DFT results

- Pb(111) on B-ended AlB2(0001) (aluminium diboride structure): r2SCAN+rVV10 work of separation 1.44 J/m², work of adhesion (at most twice the metal's surface energy) 0.93 J/m², contact angle 0 degrees, spacing 2.54 Å
- Os(0001) on LiNbO3(11−20) (lithium niobate structure): r2SCAN+rVV10 (remark: this method failed a lab check: a work of adhesion's change between two substrates) work of separation 1.62 J/m², work of adhesion (at most twice the metal's surface energy) 1.62 J/m², contact angle 124 degrees
- gurimite (V2Ba3O8), vacancy on the vanadium sublattice (v_{V}), growth conditions most conducive to defect formation: r2SCAN with HSE06 band edges formation energy with Fermi level at valence band top (charge -3) 13.98 eV, formation energy with Fermi level at valence band top (charge -4) 18.43 eV, formation energy with Fermi level at valence band top (charge -5) 22.32 eV
- Pd3Y2Ge4 (Cmce, orthorhombic): DFT-r2SCAN width of hyperbolic range 0.00 eV, mean interband ε2 from 800 to 2500 nm 44
- La2CoPtC (P4/mmm): DFT-r2SCAN log moment slope with log volume 2.38, hydrostatic bulk modulus 100 GPa
- InSi8P (R3m): DFT-HSE06 calculated least direct gap 1.76 eV, density 2.91 g/cm³, energy above competing phases 37 meV/atom
- SnBa2CsS4Cl (P21/c, monoclinic): LAK energy of formation -1.85 eV/atom
- Al4Bi2O9 (Pbam, orthorhombic), valence-band holes: r2SCAN + SOC Seebeck coefficient at 900 K (doping 1e+18 per cm³) 786 μV/K, Seebeck coefficient at 900 K (doping 1e+19 per cm³) 588 μV/K, Seebeck coefficient at 900 K (doping 1e+20 per cm³) 390 μV/K, Seebeck coefficient at 900 K (doping 1e+21 per cm³) 198 μV/K
- stannite-type InZn2CuS4: strained cells' stresses (r2SCAN) longitudinal modulus, as AMSET was given it 118 GPa
- Au6AgSb (Fmmm, orthorhombic): DFT-r2SCAN energy of formation 0.03 eV/atom
- MoW2Se4S2 (P3m1, trigonal): r2SCAN+rVV10 calculated least direct gap 0.51 eV, calculated band gap with spin-orbit coupling 0.31 eV
- ZrTe2O6 (P-3m1, trigonal): DFT (LDA) calculated smallest direct gap 3.593 eV
- VSe2 (R3m, rhombohedral): r2SCAN+rVV10 electron mass (in the ab plane) 0.87 m_e
- BiAg3K3P (R3m, rhombohedral): DFT-r2SCAN density 4.811 g/cm³, mean distance to the nearest neighbour 2.909 Å, lattice constant a 6.082 Å, lattice constant c 22.01 Å, mean distance from Bi to its 3 nearest neighbours 2.792 Å, mean distance from P to its 3 nearest neighbours 2.466 Å
- ThSi2-type YSi2 (I41/amd), +1.5% biaxial strain in the (110) plane: DFT-r2SCAN lattice constant a 3.988 Å, lattice constant c 14.77 Å, density 4.104 g/cm³, mean distance to the nearest neighbour 2.588 Å, shortest distance from Y to its first shell of neighbours 3.037 Å, longest distance from Y to its first shell of neighbours 3.183 Å; vs observed: unstrained YSi2 (alpha-ThSi2 type, I41/amd): a = 4.04, c = 13.42 Å; unstrained YSi2 (tetragonal, I41/amd): density 4.39 g/cm³ (theoretical density)
- GaNb4C2 (Cmcm, orthorhombic): DFT-r2SCAN electrons per atom (filled shells, C 2p) 3.2, band centre from the Fermi level (filled shells, C 2p) -4.36 eV
- AlGaInAs3 (P3m1, trigonal): PET-MAD-S 1.6+D3(BJ) (machine-learned potential) energy of formation -0.45 eV/atom
- BaOHBr (P63mc, hexagonal): r2SCAN shifted to the HSE06 gap refractive index at 589 nm (across c) 1.72, refractive index at 589 nm (along c) 1.73
- TiTlF4 (C2/c, monoclinic): r2SCAN+U largest spin moment within a sphere 0.70 μB, mean spin splitting in the top 1 eV of filled states 0.005 eV, mean spin splitting in the bottom 1 eV of empty states 0.028 eV, best other order less best altermagnet 0.0 meV per magnetic atom
- scheelite-type LaAsO4, As self-interstitial (As_{i}): r2SCAN with HSE06 band edges unpaired electrons (charge +5) 0.00, unpaired electrons (charge +4) 1, unpaired electrons (charge +3) 0.00, unpaired electrons (charge +1) 0.00, unpaired electrons (charge -1) 0.00, unpaired electrons (charge -3) 0.00
- TiNiSi-type CoMnGe: DFT-r2SCAN states at the Fermi level per eV per atom of its element (Mn 3d) 0.094, states at the Fermi level per eV per atom of its element (Co 3d) 0.19, states at the Fermi level per eV per atom of its element (Ge 4s) 0.020, states at the Fermi level per eV per atom of its element (Ge 4p) 0.14
- AuPt4La2Ge3 (P-4m2, tetragonal): DFT-r2SCAN absorption of a small sphere in water (400 to 700 nm) 19 μm²/μm³, absorption of a small sphere in water (700 to 1350 nm) 6.6 μm²/μm³
- YBaTlBr6 (P-31c, trigonal): r2SCAN+rVV10 energy above hull 74 meV/atom, cohesive energy 3.94 eV/atom, density 4.35 g/cm³, formation energy with spin-orbit coupling -1.934 eV/atom
- Zn2P3Cl (C2/c): DFT-r2SCAN electron density of states mass 0.75 m_e, effective density of conduction states at 300 K 1.6e+19 per cm³, distance to the next conduction band 0.81 eV, hole mass 0.61 m_e, hole density of states mass 0.94 m_e, effective density of valence states at 300 K 2.3e+19 per cm³